Ga2SiO4F2 [Pnma] by r2SCAN meta-GGA -> ε(0) 8
WSi2N4 on Sb2Te2Se by HSE06 with r2SCAN's spin-orbit shift -> calculated band gap of Sb2Te2Se 0.762 eV, calculated band gap of WSi2N4 2.730 eV
NaGd(SO4)2·H2O [P3_221], 155Gd Mössbauer effect by r2SCAN meta-GGA -> Gd isomer shift relative to the SmPd3 source 0.64 mm/s, quadrupolar coupling constant at the Gd nucleus 2.29 mm/s, principal EFG component Vzz at the Gd site 5.20 ×10²¹ V/m², EFG asymmetry (Gd) 0.77
SnS2 [Fd-3m], tin vacancy, in the growth limit that most favours this defect by r2SCAN with HSE06 band edges -> ΔHf (EF = E_VBM + Eg/2) 2.18 eV
LaTlI, neutral I-on-Tl antisite in a sheet, 24-atom cell by HSE06 hybrid DFT -> calculated widest DOS gap near the Fermi level EF 0.277 eV, calculated energy gap between occupied and unoccupied states 0.000 eV
W2OsB2 [Pnnm] by r2SCAN meta-GGA -> Fermi-level density of states 0.48 per eV per atom
Rb4U3Si4O17 [C2/m] by r2SCAN+U -> convex hull distance ΔE_hull 11 meV per atom, volumetric mass density 4.92 g/cm3
Ge2Sb2S5 [P-3m1] by r2SCAN+rVV10 -> B/G ratio 1.55, P-wave velocity VP 3.51 km/s, shear wave velocity 2.07 km/s, average speed of sound 2.29 km/s, ΘD 241 K, amorphous limit of the lattice thermal conductivity 0.53 W m⁻¹ K⁻¹
Sr3Mg2Sn4 [C2/m] by r2SCAN meta-GGA -> occupation n_5s per Sn atom 1.6, centre of gravity of the occupied Sn 5s states with respect to the Fermi energy -7.36 eV, occupation n_5p per Sn atom 3.8, centre of gravity of the occupied Sn 5p states with respect to the Fermi energy -2.04 eV
Cu2ZnSnSe3S [P1] by r2SCAN+SOC (remark: The undoped crystal's own electrons and holes change the coefficient by 10 μV/K or more up to 10¹⁸ per cm³ at 300 K, up to 10¹⁹ at 600 K and up to 10²⁰ at 900 K, and the second set's often at heavier doping and lower temperature too. Those values, of which some even have their sign reversed, hang on the gap, and on giving electrons and holes the same relaxation time. r2SCAN usually makes a gap too narrow. HSE06 gives these bands a gap of 0.86 eV) -> undoped Seebeck coefficient at 300 K in the density-of-states scattering model -264 uV/K, undoped Seebeck coefficient at 600 K in the density-of-states scattering model -121 uV/K, undoped Seebeck coefficient at 900 K in the density-of-states scattering model -80 uV/K
Y3In3ZrTe8 [R-3m], temp. 300 K by r2SCAN+rVV10 (remark: metallic, and in good metals electrons carry most of the heat; the lattice part leaves out scattering by electrons, so may be too high) -> lattice thermal conductivity along the a axis 1.3 W m⁻¹ K⁻¹, b-axis lattice thermal conductivity 1.3 W m⁻¹ K⁻¹, c-axis lattice thermal conductivity 0.80 W m⁻¹ K⁻¹
CsOH·2H2O [Pca2_1], praseodymium at the cesium position, site 4a: 0.08 0.06 0 by r2SCAN with HSE06 band edges (remark: further charges may be stable) -> zero-phonon transition energy for hole capture by the q = 0 defect 5.32 eV, relaxation energy for hole capture in charge state 0 0.89 eV, mean phonon energy Eph for capture of a hole by the 0 charge state 145 meV, ΔEb (classical, nonradiative hole capture, q = 0) 5.53 eV, luminescence band maximum for radiative capture of a hole by the defect with charge 0 4.43 eV
Li2Ni3O6 [P-1] by r2SCAN+U -> spacing between the uppermost valence band and the next one of like spin 0.17 eV
RbClF2 [R-3m], cell parameters taken from CsClF2 by r2SCAN meta-GGA -> wavenumber of the lowest-lying optical phonon at the Brillouin zone centre (negative if imaginary) 48.85 cm-1, average electronic part of the relative permittivity 1.877, polarization-averaged long-wavelength refractive index 1.370, optical anisotropy Δn (ne − no) 0.212
CuTiF6 [P-31c] by DFT (PBEsol) (remark: doubtful: the average over energy may be far from the value at the Fermi level itself, and can even change the other way) -> density of states N(E) averaged over approximately EF ± 0.4 eV 0.321 states/eV per atom
rhombohedral Lu6MoO12(0001) slab by r2SCAN meta-GGA -> surface ionization potential 6.0 eV